Simulation summary

## tetragonal InGaTe$_{2}$ (P4/mmm), at 6 GPa
r²SCAN+rVV10 results
volume: 25.1 Å³/atom

## rhombohedral CuTi$_{3}$S$_{6}$ (R$\bar{3}$)
DFT-r2SCAN results
volume: 17.7 Å³/atom

## monoclinic Ca$_{2}$HfZrP$_{4}$ (P2/m)
DFT-HSE06 results
volume: 21.0 Å³/atom

## monoclinic Cd$_{3}$Zn$_{2}$Se$_{4}$Te (Cm), at 6 GPa
PET-MAD-S 1.6 (machine-learned potential) results
volume: 24.8 Å³/atom

## Nb2Si3C5 (R3m)
DFT-r2SCAN results
volume: 11.9 Å³/atom

## tetragonal Ni$_{8}$Sn (I4/mmm)
SOGGA results
volume: 11.2 Å³/atom

## Zr3Co2Cu (P4/mmm)
EAM (force field) results
volume: 16.1 Å³/atom

## trigonal LiAcFeH$_{6}$ (P3m1), -0.5% uniaxial strain along [0001]
DFT-PBEsol results
volume: 9.6 Å³/atom

## hexagonal TiVC$_{2}$ (P$\bar{6}$m2)
DFT-PBEsol results
volume: 11.0 Å³/atom

## monoclinic Ga$_{7}$B$_{3}$ (C2/m)
DFT-r2SCAN results
volume: 16.7 Å³/atom

## tetragonal BaAuIn$_{3}$ (I4mm), -2% biaxial strain in the (110) plane
DFT-r2SCAN results
volume: 27.3 Å³/atom

## hexagonal TiAl$_{3}$ (P6$_{3}$/mmc)
DFT-r2SCAN results
volume: 15.6 Å³/atom